DFT results

vdW-DF-cx run on ThBi4Te (P4/nmm) finished: magnetic moment per formula unit = 0.00 μB
r2SCAN run on Ag1 Cu1 Rb1 S2 (I-4m2) finished: magnetic moment per formula unit = 0.00 μB
PBEsol run on Eu1 Rh1 Si3 (I4mm) (remark: other calculations of this phase find no net moment) finished: magnetic moment per formula unit = 6.66 μB
r2SCAN run on Tb₃Al₆C₆H₂ (R-3m) (remark: 4f moments left out) finished: magnetic moment per formula unit = 0.00 μB
r2SCAN run on Hf2 N1 Ni1 (Cmcm) finished: magnetic moment per formula unit = 0.00 μB
r2SCAN+U+rVV10 run on Br3 Fe1 K1 (Pnma) finished: magnetic moment per formula unit = 0.00 μB
r2SCAN run on pyrochlore La₂Ti₂O₇ finished: magnetic moment per formula unit = 0.00 μB
optB88-vdW run on Cl1 Cr2 I1 Te2 (Pmm2) finished: magnetic moment per formula unit = 6.11 μB
PBEsol run on Cu1 La1 Sb2 (P4/nmm) finished: magnetic moment per formula unit = 0.00 μB
BEEF-vdW run on KFeO2 (Ima2) finished: magnetic moment per formula unit = 0.00 μB
r2SCAN run on Co1 Mn1 Pt1 (P4/nmm) (remark: the magnetic order is undecided) finished: magnetic moment per formula unit = 0.00 μB
HSEsol run on Al1 Cu2 In1 Te4 (I-4) finished: magnetic moment per formula unit = 0.00 μB